First-principles data

r²SCAN gives MoNiPt4 [P2/c] a total spin moment of 0.00 μB/formula unit.

r²SCAN predicts that Sr2LaSi [P21/c] has a total spin moment of 0.00 μB/formula unit.